When Cs2CdPdF6 [I4/mmm] is calculated with r2SCAN, the distance to the convex hull is 42 meV atom⁻¹, the E_coh is 3.57 eV/atom and the ρ is 5.34 g cm⁻³.
We ran MS2 on PtPd2NiGe4 [Pm] and found that its average DOS within approximately ±0.2 eV of the Fermi level is 0.292 states/eV per atom.
When Na2ScInO4 [P2/m] is calculated with r2SCAN shifted to the HSE06 gap, the direct absorption edge (α = 1 μm⁻¹) is 4.77 eV, the theoretical optical absorption onset relative to Eg is 0.27 eV, the direct absorption edge (α = 10 μm⁻¹) is 5.51 eV, the α_direct at λ = 589 nm is 0.00 per μm and the maximum theoretical PV efficiency for a 0.5-micrometer-thick absorber (direct absorption only) is 0.0 %.
We ran r2SCAN on TiTa2NbB4 [Pmm2] (remark: metallic, and in good metals electrons carry most of the heat) and found that its B/G ratio is 1.26, its speed of sound (longitudinal) is 7.43 km s⁻¹, its shear wave velocity is 4.62 km s⁻¹, its mean acoustic wave velocity is 5.09 km s⁻¹, its Debye temperature (ΘD) is 679 K and its lower limit of lattice thermal conductivity is 1.9 W/(m K).
When potassium nickel phosphate (KNiPO4) [Pna21] is calculated with r2SCAN+U, the B0 is 59 GPa.
We ran r2SCAN on AcCuSbH [P3m1] and found that its abs(CQ) for H is 0.018 MHz and its H NQR frequency ν_NQR (highest line) is 0.013 MHz.
When Tl4As [P4/nbm] is calculated with r2SCAN+rVV10, the hyperbolic spectral bandwidth Δ(ħω) is 0.00 eV and the mean ε2 over 800–2500 nm (interband only, no Drude term) is 40.
When a (0001)-oriented PdAg2F surface [R3m] (slab: large) is calculated with r2SCAN, the DFT-r2SCAN H2O adsorption energy is -1.01 eV, the DFT-r2SCAN NH3 adsorption energy is -1.45 eV and the r2SCAN adsorption energy difference (H2O minus NH3) is 0.44 eV.
When Sr2Au6ZnAl [C2/m] is calculated with r2SCAN, the abs(CQ) for Zn is 17.8 MHz, the Zn NQR frequency ν_NQR (highest line) is 5.34 MHz, the electric field gradient (EFG) Vzz at aluminum nuclei is -2.08 ×10²¹ V/m², the electric field gradient asymmetry η at the aluminum nucleus is 0.26, the abs(CQ) for Al is 7.37 MHz and the Al NQR frequency ν_NQR (highest line) is 2.18 MHz.
When Cu6SnMoSe4S4 [Imm2] is calculated with PET-MAD-S 1.6 (machine-learned potential), the volume per atom is 21.0 Å3/atom.
When Se substituting for S (Se(S)) in arsenopyrite-type RuSbS is calculated with HSE06 (remark: further charges may be stable), the transition level (0/-2) above Ev is 1.50 eV and the transition level (0/-2) below Ec is 0.05 eV.
When SrCaNF [R3m] is calculated with r2SCAN, the maximum thickness-shear electromechanical coupling coefficient k² is 6.8 %, the maximum effective transverse piezoelectric coefficient e31,f is 0.65 C/m2 and the highest figure of merit for piezoelectric energy harvesting is 2.3 GPa.
We ran HSE06 on Cs3MnO4 [Imm2] and found that its theoretical energy gap is 3.77 eV.
When Lu2MoN4 [Pnma] (spin-restricted) is calculated with r2SCAN, the volume per atom is 14.4 Å3/atom.
We ran r2SCAN on FeSeS [P21/c] (600 K) and found that its κph is 12 W/(m K), its lattice thermal conductivity without isotope scattering is 12 W/(m K), its phonon thermal conductivity κph in grains of size 100 nm is 8.3 W/(m K), its lattice thermal diffusivity is 4.3 mm²/s, its ρc_v is 2.67 MJ/(m³ K) and its Cv-weighted anharmonic phonon linewidth as % of frequency is 0.55.
When Y6Sb2AsSe3 [C2/m] is calculated with r2SCAN+rVV10, the avg. Bader charge (Y) is 1.73 e, the avg. Bader charge (Sb) is -1.82 e, the avg. Bader charge (As) is -2.01 e and the avg. Bader charge (Se) is -1.58 e.